Within DFT (r2SCAN), GdMg4Rh5 (P4/m) is found to have a ρ_calc of 8.05 g/cm3, an energy relative to competing phases of -1 meV per atom, an energy of cohesion of 4.35 eV atom⁻¹ and a density of states at the Fermi energy of 0.43 per eV per atom.
Within DFT (r2SCAN), ZrCoNiGa (F-43m) is found to have a ρ_calc of 8.22 g/cm3, an energy of cohesion of 4.98 eV atom⁻¹ and a density of states at the Fermi energy of 0.176 per eV per atom.
HfNbTe (P4/nmm) (wavelength: 633, thickness: 10) was studied in DFT (r2SCAN), where its smallest principal value of ħω_p equals 1.25 eV, its reflectance R at λ = 633 nm equals 49 %, its LSPR quality factor −ε′/ε″ (λ = 633 nm) equals 0.00, its lightness L* equals 74, its redness (a*) equals -1 and its color coordinate b* equals 4.
Within DFT (PBE), Mn2VF6 (P42/mnm) is found to have a maximum on-site magnetic moment of 4.17 μ_B, a saturation magnetization of 0.00 T and an energy gain of the FM state over the most stable alternative spin configuration of -42.4 meV per magnetic atom.